Task: estimate the DFT-r2SCAN result for Ca4O12PbTi3 in P-1.
Answer: bulk modulus K 174 GPa

Task: estimate the DFT-r2SCAN result for AsPd5Y in P4/mmm.
Answer: bulk modulus K 145 GPa

Q: What does DFT-r2SCAN give for AlCaIr2Nb in I-4m2?
A: The bulk modulus K is 145 GPa.

Q: What does DFT-r2SCAN give for Al3Hf2V in R-3m?
A: The bulk modulus K is 128 GPa.